Calculated properties

tetragonal AuAlGeSe₄ (I4̄)
functional: r2SCAN
single-crystal elastic constant C33: 61.50 GPa
single-crystal elastic constant C44: 25.76 GPa
Poisson's ratio (Hill): 0.283
aggregate compressional wave velocity VP: 3.422 km s⁻¹
aggregate shear-wave velocity VS: 1.881 km s⁻¹
θD from the mean sound velocity: 213.6 K

CaAg8Te6 (R-3)
functional: r²SCAN+rVV10
resistivity × MFP, worst axis: 32.6 ×10⁻¹⁶ Ω m²

rhombohedral Sr₃AgBiO₆ (R3̄c)
functional: r2SCAN
electron effective mass m*: 0.45 m_e

monoclinic Ti₆N₅ (C2/m)
functional: r2SCAN
ε′(633 nm): -15
imaginary permittivity ε″ at 633 nm: 21

orthorhombic Sr₃AlSb₃ (Pnma)
functional: r²SCAN+rVV10
mean net atomic charge of Sr from Bader analysis: 1.40 e
mean net atomic charge of Al from Bader analysis: 1.48 e
mean net atomic charge of Sb from Bader analysis: -1.90 e

Ge/ZnₓCd₁₋ₓS (x = 0.4375) heterostructure, (110) orientation, at the in-plane lattice constant of Ge
functional: HSE06 + spin-orbit coupling
remark: this method failed a lab check: barrier for electrons
ΔEc (Zn₀.₄₃₇₅Cd₀.₅₆₂₅S relative to Ge): -0.266 eV

triclinic MnRuO₃(SO₄) (P1̄)
functional: r²SCAN+U+rVV10
E_f: -1.45 eV atom⁻¹

cubic Ba₈SrB₆N₁₂ (Pm3̄m)
functional: r2SCAN
cell volume per atom: 18.8 Å³ per atom